Computed values

[r²SCAN+rVV10] ZnSnN2 (zinc tin nitride) in #156: conventional cell volume = 48.32 Å³, number of formula units Z = 1
[r2SCAN] Nb4SnC2Te in P-6m2: unit cell volume = 129.7 Å³, number of atoms in the cell = 8
[r2SCAN] intermetallic Hf5FePd14 in #83: volume of the conventional unit cell = 313.2 Å³, number of formula units Z = 1, volume per atom = 15.66 Å³
[PET-OMat-S+D3(BJ) (machine-learned potential)] In2Sb2S3Te3 in #8: cell volume = 542.1 Å³, number of atoms in the cell = 20, volume per atom = 27.10 Å³
[PBEsol] Ga2Al2GeO8 in C2/m: conventional cell volume = 274.4 Å³, number of atoms in the cell = 26
[PBEsol] NbW in P4/nmm: cell volume V = 131.5 Å³, number of atoms in the cell = 8
[SevenNet-l3i5 (machine-learned potential)] LiRuO3 in R-3c: unit-cell volume (hexagonal axes, Z = 6) = 303.8 Å³
[r2SCAN] ZrNi4Al3 in R-3m: conventional cell volume (hexagonal axes, Z = 3) = 316.1 Å³
[PBEsol] Co3Cu2NiAl6 in Pm: unit cell volume = 142.3 Å³, number of formula units Z = 1
[TPSS] W3Ti3Ge2Si in #189: unit-cell volume = 137.6 Å³, number of formula units Z = 1
[r²SCANh] Hf3TiO8 in P1: unit cell volume = 134.0 Å³, number of atoms in the cell = 12, volume per atom = 11.17 Å³
[PBEsol] CaGeIn4O8 in #160: volume of the conventional unit cell (hexagonal axes, Z = 3) = 579.1 Å³, volume per atom = 13.79 Å³
[r²SCANh] monoclinic HfO2 in #14: unit cell volume = 137.9 Å³, number of atoms in the cell = 12
[r²SCAN+rVV10] RbCu3Br4 (rubidium copper bromide) in #23: cell volume = 435.4 Å³, number of atoms in the cell = 16
[LDA] BeZnS2 (beryllium zinc sulfide) in #156: volume of the unit cell = 64.70 Å³, number of formula units Z = 1
[PBEsol] CaTaO2 (calcium tantalum oxide) in #12: volume of the conventional unit cell (8 atoms) = 91.94 Å³
[GFN1-xTB (tight binding)] Sn3Ge2Si3 in #156: cell volume V = 210.5 Å³, number of formula units Z = 1
[vdW-DF2] Nb2TiC3 (niobium titanium carbide) in #164: unit cell volume = 69.80 Å³, number of formula units Z = 1
[PBEsol] In2Ga3AlN6 (indium gallium aluminum nitride) in #156: unit-cell volume = 150.4 Å³, number of formula units Z = 1
[r2SCAN] MnNiGe (manganese nickel germanide) in #189: unit cell volume (Z = 3) = 119.1 Å³, volume per atom = 13.23 Å³
[HSE06] SnCd3S3Te in #160: unit cell volume (hexagonal axes, Z = 3) = 685.8 Å³
[r2SCAN] TiNb4VN6 in Pmm2: cell volume (12 atoms) = 122.9 Å³, volume per atom = 10.24 Å³
[r2SCAN] intermetallic CaSc4Au5 in #123: unit-cell volume = 201.3 Å³, number of atoms in the cell = 10
[r2SCAN] Ta2W3Mo in Amm2: conventional cell volume = 197.3 Å³, number of formula units Z = 2